DFT results

Q: What does r2SCAN give for La<sub>4</sub>MgAgPb<sub>2</sub> (space group P4/nmm) (2 + 2 superlattice)?
A: The density ρ is 7.420 g/cm³, the mean NN distance is 3.408 Å, the lattice parameter a is 5.595 Å, the lattice parameter c is 15.76 Å, the average bond length from Ag to its 8 closest atoms is 3.399 Å and the average bond length from Mg to its 8 closest atoms is 3.444 Å.

Q: What does r2SCAN+U give for Li<sub>3</sub>Cr<sub>3</sub>GeO<sub>8</sub> (space group R-3m)?
A: The average Bader charge of Li is 0.91 e, the average Bader charge of Cr is 1.83 e, the average Bader charge of Ge is 2.47 e and the average Bader charge of O is -1.34 e.

Q: What does r2SCAN+rVV10 give for VSeI (space group I-4m2)?
A: The convex hull distance ΔE<sub>hull</sub> is 16 meV per atom, the atomisation energy per atom is 3.89 eV atom⁻¹, the density ρ is 5.47 g/cm³ and the spin-orbit-corrected formation energy per atom is -0.854 eV atom⁻¹.

Q: What does r2SCAN give for Ag<sub>5</sub>InSn<sub>2</sub> (space group I4/mmm)?
A: The elastic stiffness C11 is 103 GPa, the elastic stiffness C12 is 68.9 GPa, the elastic stiffness C13 is 66.1 GPa, the elastic stiffness C33 is 103 GPa, the elastic stiffness C44 is 8.3 GPa and the elastic stiffness C66 is 20.8 GPa.

Task: estimate the r2SCAN result for MoNiB (space group Pnma) (remark: metallic, and in good metals electrons carry most of the heat).
Answer: Pugh's ratio B/G 1.89, longitudinal wave velocity 7.67 km/s, sound velocity v<sub>T</sub> (shear mode) 4.27 km/s, average sound speed v<sub>avg</sub> 4.76 km/s, Debye temperature (Θ<sub>D</sub>) 653 K and minimal lattice thermal conductivity (k<sub>min</sub>) 1.9 W m-1 K-1

Q: What does r2SCAN give for LaMgGa<sub>3</sub> (space group Cmcm)?
A: The CIELAB lightness L* is 76, the CIELAB red-green coordinate a* is 1, the CIE b* is -4 and the CIELAB chroma is 4.

Q: What does r2SCAN give for NaLuCu<sub>2</sub>P<sub>2</sub> (space group P-3m1)?
A: The minimum Cu–P interatomic distance is 2.28 Å, the minimum Lu–P interatomic distance is 2.87 Å and the minimum Na–Cu interatomic distance is 3.06 Å.

Task: estimate the r2SCAN result for Y4IrAl (space group F-43m).
Answer: minimum Y–Ir interatomic distance 2.79 Å, closest Al–Al contact distance 2.97 Å and minimum Y–Al interatomic distance 3.31 Å

Q: What does N12-SX give for Mo<sub>4</sub>S<sub>2</sub>Te<sub>3</sub>Se<sub>3</sub> (space group Pm)?
A: The calculated E<sub>g</sub> (direct) is 1.515 eV.

Q: What does r2SCAN+U give for Na<sub>2</sub>NiO<sub>2</sub> (space group Cmc2<sub>1</sub>)?
A: The elastic stiffness C11 is 282 GPa, the elastic stiffness C12 is 37.5 GPa, the elastic stiffness C13 is 23.2 GPa, the elastic stiffness C22 is 103 GPa, the elastic stiffness C23 is 72.5 GPa and the elastic stiffness C33 is 119 GPa.

Task: estimate the r2SCAN+rVV10 result for HfGeS<sub>3</sub> (space group Pnma) (at 600 K).
Answer: b-axis lattice thermal conductivity 4.2 W m-1 K-1

Q: What does r2SCAN+U give for Tl2Co(SeO4)2·6H2O (space group P21/c)?
A: The m<sub>e</sub>* (DOS) is 1.3 mₑ, the N<sub>c</sub> at 300 K is 3.8e+19 cm^-3, the ΔE to next CB (same spin) is 0.01 eV, the opposite-spin CB edge relative to the overall CB minimum is 0.06 eV, the hole DOS effective mass is 12 mₑ and the hole effective density of states (Nv) at 300 K is 1e+21 cm^-3.

Task: estimate the r2SCAN result for LaYNiPt (space group Amm2).
Answer: bulk modulus B 82 GPa

Q: What does r2SCAN give for Cu<sub>3</sub>Ag<sub>2</sub> (space group P4/nmm)?
A: The modulus of elasticity in shear is 33.0 GPa, the modulus of elasticity is 91.2 GPa, the Poisson's ratio σ is 0.38, the density ρ is 9.78 g/cm³, the B is 128 GPa and the Ranganathan–Ostoja-Starzewski anisotropy index is 4.6.

Task: estimate the HSE06 result for KP<sub>3</sub>I<sub>4</sub> (space group P-1).
Answer: calculated band-gap energy 2.29 eV

Task: estimate the r2SCAN result for β-PrZnPO (space group R-3m) (at 300 K).
Answer: κ<sub>L</sub> 9.8 W m-1 K-1, monoisotopic lattice thermal conductivity 10 W m-1 K-1, polycrystalline lattice thermal conductivity (100 nm grain size) 5.2 W m-1 K-1, lattice component of thermal diffusivity 4.8 mm²/s, C<sub>V</sub> 2.02 MJ/(m³ K) and specific-heat-weighted anharmonic phonon linewidth in percent of frequency 1.8